Simulation summary

r²SCAN gives NaSm(SeO3)(SeO4) (P21/c) a field gradient Vzz (Na) of 1.07 ×10²¹ V/m², a field gradient's asymmetry (Na) of 0.86, a quadrupole coupling size (Na) of 2.69 MHz and a highest NQR line (Na) of 1.50 MHz.
r²SCAN gives BaZn(BO3)F (P-6) a field gradient Vzz (O) of 5.80 ×10²¹ V/m², a field gradient's asymmetry (O) of 0.55, a quadrupole coupling size (O) of 3.59 MHz, a highest NQR line (O) of 1.02 MHz, a field gradient Vzz (F) of 4.55 ×10²¹ V/m² and a field gradient's asymmetry (F) of 0.00.
r²SCAN+rVV10 predicts that IrBrCl2 (C2/m) has a field gradient Vzz (Br) of -48.5 ×10²¹ V/m², a field gradient's asymmetry (Br) of 0.32, a quadrupole coupling size (Br) of 362 MHz, a highest NQR line (Br) of 184 MHz, a field gradient Vzz (Cl) of -21.6 ×10²¹ V/m² and a field gradient's asymmetry (Cl) of 0.43.
r²SCAN+rVV10 gives Pt2Te2Se (R-3m) a field gradient Vzz (Se) of -2.27 ×10²¹ V/m² and a field gradient's asymmetry (Se) of 0.00.
r²SCAN predicts that Y2Co2Al (Cmmm) has a field gradient Vzz (Al) of -2.07 ×10²¹ V/m², a field gradient's asymmetry (Al) of 0.33, a quadrupole coupling size (Al) of 7.33 MHz and a highest NQR line (Al) of 2.15 MHz.
r²SCAN predicts that Ca2Rh2As (Fdd2) has a field gradient Vzz (As) of -7.44 ×10²¹ V/m², a field gradient's asymmetry (As) of 0.57, a quadrupole coupling size (As) of 55.9 MHz and a highest NQR line (As) of 29.5 MHz.
r²SCAN+U+rVV10 predicts that CsHgCo2Br8 (R-3) has a field gradient Vzz (Cs) of 0.96 ×10²¹ V/m², a field gradient's asymmetry (Cs) of 0.12, a quadrupole coupling size (Cs) of 0.080 MHz, a highest NQR line (Cs) of 0.017 MHz and a field gradient Vzz (Co) of 0.86 ×10²¹ V/m².
r²SCAN predicts that Ca2Au6Ge (Fm-3m) has a field gradient Vzz (Ca) of 0.00 ×10²¹ V/m² and a field gradient Vzz (Ge) of 0.00 ×10²¹ V/m².
r²SCAN predicts that KC8 (Fddd) has a field gradient Vzz (K) of -3.03 ×10²¹ V/m², a field gradient's asymmetry (K) of 0.04, a quadrupole coupling size (K) of 4.42 MHz and a highest NQR line (K) of 2.21 MHz.
r²SCAN predicts that La3Ni4Si2 (C2/m) has a field gradient Vzz (Si) of 1.08 ×10²¹ V/m² and a field gradient's asymmetry (Si) of 0.51.
r²SCAN predicts that NbPd12Ga3 (P4/mmm) has a field gradient Vzz (Nb) of 0.71 ×10²¹ V/m², a field gradient's asymmetry (Nb) of 0.00, a quadrupole coupling size (Nb) of 5.51 MHz and a highest NQR line (Nb) of 0.919 MHz.
r²SCAN predicts that LaZrIr2Al (I-4m2) has a field gradient Vzz (La) of 10.6 ×10²¹ V/m², a field gradient's asymmetry (La) of 0.00, a quadrupole coupling size (La) of 53.0 MHz, a highest NQR line (La) of 11.4 MHz, a field gradient Vzz (Zr) of 6.18 ×10²¹ V/m² and a field gradient's asymmetry (Zr) of 0.00.
r²SCAN predicts that FeTeS (Pmn2_1) has a field gradient Vzz (Fe) of -2.61 ×10²¹ V/m², a field gradient's asymmetry (Fe) of 0.25, a field gradient Vzz (Te) of 49.9 ×10²¹ V/m², a field gradient's asymmetry (Te) of 0.16, a field gradient Vzz (S) of 10.5 ×10²¹ V/m² and a field gradient's asymmetry (S) of 0.42.
r²SCAN predicts that Sc4SiSe2S (P2/m) has a field gradient Vzz (Si) of -0.35 ×10²¹ V/m², a field gradient's asymmetry (Si) of 0.84, a field gradient Vzz (S) of -0.61 ×10²¹ V/m², a field gradient's asymmetry (S) of 0.34, a quadrupole coupling size (S) of 1.02 MHz and a highest NQR line (S) of 0.522 MHz.
r²SCAN predicts that La2Pt3Al4Si2 (Cmmm) has a field gradient Vzz (La) of 7.91 ×10²¹ V/m², a field gradient's asymmetry (La) of 0.31, a quadrupole coupling size (La) of 39.4 MHz, a highest NQR line (La) of 8.36 MHz, a field gradient Vzz (Si) of 2.90 ×10²¹ V/m² and a field gradient's asymmetry (Si) of 0.22.
r²SCAN gives AcURu2 (R-3m) a field gradient Vzz (Ac) of -4.54 ×10²¹ V/m², a field gradient's asymmetry (Ac) of 0.00, a field gradient Vzz (Ru) of -7.75 ×10²¹ V/m², a field gradient's asymmetry (Ru) of 0.00, a quadrupole coupling size (Ru) of 86.2 MHz and a highest NQR line (Ru) of 25.8 MHz.
r²SCAN+rVV10 predicts that C21H15ClO (Cc) has a field gradient Vzz (O) of -17.4 ×10²¹ V/m², a field gradient's asymmetry (O) of 0.16, a quadrupole coupling size (O) of 10.8 MHz, a highest NQR line (O) of 3.22 MHz, a field gradient Vzz (Cl) of 34.3 ×10²¹ V/m² and a field gradient's asymmetry (Cl) of 0.14.
r²SCAN gives Ti4Nb4Al (Fmmm) a field gradient Vzz (Nb) of -2.13 ×10²¹ V/m², a field gradient's asymmetry (Nb) of 0.61, a quadrupole coupling size (Nb) of 16.5 MHz, a highest NQR line (Nb) of 2.66 MHz, a field gradient Vzz (Al) of 0.20 ×10²¹ V/m² and a field gradient's asymmetry (Al) of 0.06.
r²SCAN predicts that CrMn2FeN (P4/mmm) has a field gradient Vzz (Cr) of -10.0 ×10²¹ V/m², a field gradient's asymmetry (Cr) of 0.00, a quadrupole coupling size (Cr) of 36.3 MHz, a highest NQR line (Cr) of 18.1 MHz, a field gradient Vzz (Mn) of -5.67 ×10²¹ V/m² and a field gradient's asymmetry (Mn) of 0.17.
r²SCAN gives Mg4NiIn (C2/c) a field gradient Vzz (Ni) of -4.18 ×10²¹ V/m², a field gradient's asymmetry (Ni) of 0.21, a quadrupole coupling size (Ni) of 16.4 MHz, a highest NQR line (Ni) of 8.24 MHz, a field gradient Vzz (In) of -4.05 ×10²¹ V/m² and a field gradient's asymmetry (In) of 0.66.
r²SCAN+U gives CsNiPdF5 (Imma) a field gradient Vzz (Cs) of 8.60 ×10²¹ V/m², a field gradient's asymmetry (Cs) of 0.35, a quadrupole coupling size (Cs) of 0.713 MHz, a highest NQR line (Cs) of 0.151 MHz, a field gradient Vzz (Ni) of -1.55 ×10²¹ V/m² and a field gradient's asymmetry (Ni) of 0.38.
r²SCAN predicts that MgRhZn2 (I4/mmm) has a field gradient Vzz (Mg) of 1.83 ×10²¹ V/m², a field gradient's asymmetry (Mg) of 0.00, a quadrupole coupling size (Mg) of 8.83 MHz, a highest NQR line (Mg) of 2.65 MHz, a field gradient Vzz (Rh) of -6.94 ×10²¹ V/m² and a field gradient's asymmetry (Rh) of 0.00.
r²SCAN predicts that YRh4B4 (P4_2/n) has a field gradient Vzz (Y) of 7.82 ×10²¹ V/m², a field gradient's asymmetry (Y) of 0.00, a field gradient Vzz (Rh) of 4.07 ×10²¹ V/m², a field gradient's asymmetry (Rh) of 0.64, a field gradient Vzz (B) of 1.26 ×10²¹ V/m² and a field gradient's asymmetry (B) of 0.60.
r²SCAN gives ordered Zr0.5Ti0.5Sb0.5As0.5 (P6_3mc) a field gradient Vzz (Zr) of -1.73 ×10²¹ V/m², a field gradient's asymmetry (Zr) of 0.00, a quadrupole coupling size (Zr) of 7.36 MHz, a highest NQR line (Zr) of 2.21 MHz, a field gradient Vzz (Ti) of -1.47 ×10²¹ V/m² and a field gradient's asymmetry (Ti) of 0.00.
r²SCAN predicts that RhIr2Cu (P4mm) has a field gradient Vzz (Rh) of 2.55 ×10²¹ V/m², a field gradient's asymmetry (Rh) of 0.00, a field gradient Vzz (Cu) of 0.42 ×10²¹ V/m², a field gradient's asymmetry (Cu) of 0.00, a quadrupole coupling size (Cu) of 2.25 MHz and a highest NQR line (Cu) of 1.12 MHz.
r²SCAN+rVV10 gives YScBiTe (R3m) a field gradient Vzz (Y) of -1.66 ×10²¹ V/m², a field gradient's asymmetry (Y) of 0.00, a field gradient Vzz (Sc) of -0.36 ×10²¹ V/m², a field gradient's asymmetry (Sc) of 0.00, a quadrupole coupling size (Sc) of 1.90 MHz and a highest NQR line (Sc) of 0.408 MHz.
r²SCAN+rVV10 gives (H3O)2SO4·6H2O (Cc) a field gradient Vzz (S) of 0.51 ×10²¹ V/m², a field gradient's asymmetry (S) of 0.74, a quadrupole coupling size (S) of 0.850 MHz and a highest NQR line (S) of 0.462 MHz.
r²SCAN+rVV10 gives Rb2CrTiS4 (Fddd) a field gradient Vzz (Rb) of 3.01 ×10²¹ V/m², a field gradient's asymmetry (Rb) of 0.03, a quadrupole coupling size (Rb) of 9.72 MHz, a highest NQR line (Rb) of 4.86 MHz, a field gradient Vzz (Cr) of 3.63 ×10²¹ V/m² and a field gradient's asymmetry (Cr) of 0.87.
r²SCAN predicts that Ca5CuAg2 (Pbam) has a field gradient Vzz (Cu) of -3.21 ×10²¹ V/m², a field gradient's asymmetry (Cu) of 0.06, a quadrupole coupling size (Cu) of 17.1 MHz, a highest NQR line (Cu) of 8.55 MHz, a field gradient Vzz (Ag) of -1.28 ×10²¹ V/m² and a field gradient's asymmetry (Ag) of 0.15.
r²SCAN predicts that V6IrGe (Pm-3) has a field gradient Vzz (V) of -2.93 ×10²¹ V/m², a field gradient's asymmetry (V) of 0.89, a quadrupole coupling size (V) of 3.69 MHz, a highest NQR line (V) of 0.723 MHz, a field gradient Vzz (Ir) of 0.00 ×10²¹ V/m² and a field gradient Vzz (Ge) of 0.00 ×10²¹ V/m².
r²SCAN gives GdAgS2 (P4_12_12) a field gradient Vzz (Ag) of -12.8 ×10²¹ V/m², a field gradient's asymmetry (Ag) of 0.60, a field gradient Vzz (Gd) of -2.40 ×10²¹ V/m², a field gradient's asymmetry (Gd) of 0.50, a quadrupole coupling size (Gd) of 73.6 MHz and a highest NQR line (Gd) of 38.3 MHz.
r²SCAN predicts that ScRhIrSi2 (I-4m2) has a field gradient Vzz (Sc) of -1.41 ×10²¹ V/m², a field gradient's asymmetry (Sc) of 0.00, a quadrupole coupling size (Sc) of 7.48 MHz, a highest NQR line (Sc) of 1.60 MHz and a field gradient's asymmetry (Rh) of 0.00.